Calculated properties

MACE-MPA-0+D3(BJ) (machine-learned potential) predicts that an ultrathin sheet of ordered Hf$_{0.8}$Zr$_{0.2}$Se$_2$ in #12 (1 layer) has an energy of cleavage of 0.43 J m⁻².
PET-OMAD-S+D3(BJ) (machine-learned potential) predicts that an ultrathin sheet of W$_2$Mo$_2$S$_7$Se in #6 (1 layer) has an energy of cleavage of 0.89 J m⁻².
PBE+D3(BJ) predicts that a sheet of NbSTe in R3m (1 layer) has an energy of cleavage of 0.61 J m⁻².
PBE+D3(BJ) predicts that an ultrathin sheet of MgSn$_2$O$_3$ in #67 (1 layer) has an energy of cleavage of 0.36 J m⁻².
r²SCAN+rVV10 predicts that an ultrathin sheet of CdCl2-type CoCl$_2$ (5 layers) has an energy of cleavage of 0.24 J m⁻².
rVV10 predicts that an ultrathin sheet of ScGe$_2$SbS$_5$ in #156 (2 layers) has an energy of cleavage of 0.50 J m⁻².
r²SCAN+rVV10 predicts that an ultrathin sheet of GeBi$_2$Te$_4$ in #166 (1 layer) has an energy of cleavage of 0.30 J m⁻².
PBE+D3(BJ) predicts that a sheet of 1T-NbSe2 in P-3m1 (4 layers) has an energy of cleavage of 0.64 J m⁻².